Calculated properties

Within GFN1-xTB (tight binding), Al4PAs3 (space group P3m1) is found to have a cell volume V of 172.3 Å³ and a number of formula units Z of 1.
orthorhombic BaPtAl₂ (space group Cmcm) was studied in DFT-PBEsol, where its cell volume V (Z = 4) equals 378.6 Å³.